Q: What does r²SCAN+rVV10 give for CaY2Se2S2 (P2/m, monoclinic)?
A: The lattice thermal conductivity in its best direction at 300 K by the Boltzmann equation in r2SCAN is 8.14 W/(m K).

Q: What does r²SCAN+rVV10 give for AgAuGaAlTe4 (I-4, tetragonal) (temperature: 300)?
A: The lattice thermal conductivity in its best direction at 300 K by the Boltzmann equation in r2SCAN is 0.49 W/(m K), the mean lattice thermal conductivity with one isotope of each element at 300 K by the Boltzmann equation in r2SCAN is 0.46 W/(m K), the share of the heat-carrying phonons' scattering that is by four-phonon collisions at 300 K by the Boltzmann equation in r2SCAN is 35.2 %, the free path beyond which half of the heat is carried at 300 K by the Boltzmann equation in r2SCAN is 5.9 nm, the lattice thermal conductivity along a at 300 K by the Boltzmann equation in r2SCAN is 0.49 W/(m K) and the lattice thermal conductivity along b at 300 K by the Boltzmann equation in r2SCAN is 0.49 W/(m K).

Task: estimate the r²SCAN+rVV10 result for ZnAlAsSe (R3m, rhombohedral).
Answer: lattice thermal conductivity in its best direction at 300 K by the Boltzmann equation in r2SCAN 20.42 W/(m K) and rise in the lattice thermal conductivity in r2SCAN with dispersion forces at 300 K with one isotope of each element 4.74 %

Q: What does r²SCAN+rVV10 give for BeHgSn2As4 (I-42m)?
A: The lattice thermal conductivity in its best direction at 300 K by the Boltzmann equation in r2SCAN is 6.72 W/(m K).